First-principles data

r2SCAN predicts that Ba3Ga2TiO8 (space group Pc) has a heat of formation of -2.81 eV atom⁻¹.

r2SCAN predicts that NpAl₂ (space group Fd-3m) has a heat of formation of -0.44 eV atom⁻¹.

r2SCAN gives VWO₄ (space group C2/m) a heat of formation of -2.44 eV atom⁻¹.

PET-MAD-S 1.6 (machine-learned potential) gives InAl₅N₆ (space group Pm) a heat of formation of -1.33 eV atom⁻¹.

r2SCAN predicts that RbAg₂FeV₂O₈ (space group P-3) has a heat of formation of -1.91 eV atom⁻¹.

r2SCAN gives La2O(CN2)2 (space group C2/c) a heat of formation of -1.42 eV atom⁻¹.

optB86b-vdW predicts that mercuric chloride (HgCl₂) (space group Pnma) has a heat of formation of -0.76 eV atom⁻¹. When it is measured, the formation enthalpy is -230.1 kJ/mol (298.15 K).

LDA predicts that Y₄PS₃ (space group Pm-3m) has a heat of formation of -2.20 eV atom⁻¹.

r2SCAN+D3(BJ) gives GaAl₂P₂Sb (space group Cm) (remark: doubtful: it includes the strain energy of another functional's geometry) a heat of formation of -0.45 eV atom⁻¹.

HSE06 gives magnesium fluoride (MgF₂) (space group I4₁/amd) a heat of formation of -3.66 eV atom⁻¹. Measurements on MgF2 (sellaite, P42/mnm) find a formation enthalpy of -1124.2 kJ/mol (298.15 K).

PET-OMAD-S (machine-learned potential) predicts that Ru3Pd (space group Pm-3m) has a heat of formation of 0.27 eV atom⁻¹.

r2SCAN+rVV10 gives Li3MgAlTe2Se2 (space group P21/c) a heat of formation of -1.15 eV atom⁻¹.